amorphous Zr64Cu36
functional: r2SCAN
remark: a learned potential made the glass; this method failed its lab check
total thermal conductivity (100 K): 1.99 W/(m K)
total thermal conductivity (150 K): 2.79 W/(m K)
total thermal conductivity (200 K): 3.57 W/(m K)
total thermal conductivity (250 K): 4.33 W/(m K)
total thermal conductivity (400 K): 6.66 W/(m K)
total thermal conductivity (500 K): 8.24 W/(m K)

amorphous W61Ni39
functional: r2SCAN
remark: a learned potential made the glass; some cells are partly ordered; this method failed its lab check
total thermal conductivity (100 K): 2.24 W/(m K)
total thermal conductivity (150 K): 3.19 W/(m K)
total thermal conductivity (200 K): 4.10 W/(m K)
total thermal conductivity (250 K): 5.01 W/(m K)
total thermal conductivity (400 K): 7.73 W/(m K)
total thermal conductivity (500 K): 9.56 W/(m K)

W55Ta5B40 glass
functional: r2SCAN
remark: a learned potential made the glass; this method failed its lab check
total thermal conductivity (100 K): 1.85 W/(m K)
total thermal conductivity (150 K): 2.62 W/(m K)
total thermal conductivity (200 K): 3.35 W/(m K)
total thermal conductivity (250 K): 4.07 W/(m K)
total thermal conductivity (400 K): 6.23 W/(m K)
total thermal conductivity (500 K): 7.69 W/(m K)

Ni56Mo21B23 glass
functional: r2SCAN
remark: a learned potential made the glass; this method failed its lab check
total thermal conductivity (600 K): 11.3 W/(m K)

Ta78Ni22 glass
functional: r2SCAN
remark: a learned potential made the glass; some cells are partly ordered; this method failed its lab check
total thermal conductivity (600 K): 10.3 W/(m K)

Ti64Ni36 glass
functional: r2SCAN
remark: a learned potential made the glass; this method failed its lab check
total thermal conductivity (100 K): 1.78 W/(m K)
total thermal conductivity (150 K): 2.51 W/(m K)
total thermal conductivity (200 K): 3.17 W/(m K)
total thermal conductivity (250 K): 3.81 W/(m K)
total thermal conductivity (400 K): 5.74 W/(m K)
total thermal conductivity (500 K): 7.05 W/(m K)

Ni50Ta20B30 glass (at.%)
functional: r2SCAN
remark: a learned potential made the glass; this method failed its lab check
total thermal conductivity (600 K): 8.40 W/(m K)

Ta75P25 glass (at.%)
functional: r2SCAN
remark: a learned potential made the glass; this method failed its lab check
total thermal conductivity (100 K): 1.68 W/(m K)
total thermal conductivity (150 K): 2.38 W/(m K)
total thermal conductivity (200 K): 3.05 W/(m K)
total thermal conductivity (250 K): 3.73 W/(m K)
total thermal conductivity (400 K): 5.79 W/(m K)
total thermal conductivity (500 K): 7.18 W/(m K)